Calculated properties

We ran GGA-PBEsol on RbTlIn₂I₃Cl [Pm] and found that its mean distance from I to its 6 nearest neighbours is 3.468 Å and its mean distance from Cl to its 6 nearest neighbours is 3.295 Å.